DFT results

When substitutional Cl on the O site in BaBi2O4 (C2/m, no. 12) (Wyckoff 4i, x = 0.34, y = 0, z = 0.58, growth conditions giving the defect its lowest formation energy) is calculated with r2SCAN+rVV10 with HSE06 band edges (remark: further charges may be stable), the formation energy with Fermi level at valence band top (charge +1) is -0.89 eV and the formation energy with Fermi level at valence band top (charge 0) is 2.80 eV.
We ran r²SCAN on CaRh4Si3 (P4/mmm) and found that its formation energy is -0.95 eV per atom.
When the Si–O complex (Si_Al–O_i) in α-Al2O3 is calculated with HSE06, the net spin moment (charge +2) is 1 μB, the net spin moment (charge +1) is 0 μB, the net spin moment (charge -1) is 0 μB and the net spin moment (charge -3) is 0 μB.
We ran HSE06 on LiTbMgWN4 (Pc, no. 7) (remark: 4f levels left out) and found that its theoretical band gap is 4.13 eV.